Computed values

Formula; Symmetry; Functional; Result
CrTi5Nb18O36; P3; r²SCAN+U; "unit cell volume 784.8 Å³; number of formula units Z 1; volume per atom 13.08 Å³"
Nb2TiSiC4; P3m1; HSE06 hybrid DFT; "unit cell volume 102.5 Å³; number of atoms in the cell 8"
orthorhombic Si7Sn; Amm2, No. 38; GFN1-xTB (tight binding); "unit cell volume 367.5 Å³; number of formula units Z 2"
orthorhombic Pt5Rh6Ta; Cmmm, No. 65; r2SCAN meta-GGA; "unit cell volume 350.9 Å³; number of formula units Z 2"
RuCuZn2; P42/mmc; GGA-PBEsol; "unit cell volume 205.6 Å³; number of formula units Z 4; volume per atom 12.85 Å³"
hcp scandium; -; PET-MAD-S 1.6 (machine-learned potential); "unit cell volume (2 atoms) 50.47 Å³; volume per atom 25.23 Å³"
ZrSSe; P3m1; rVV10; unit cell volume (3 atoms) 73.63 Å³
rhombohedral GeI2Lu2; R-3m, No. 166; r²SCAN+D4; "unit cell volume (hexagonal axes) 467.7 Å³; number of atoms in the cell 15"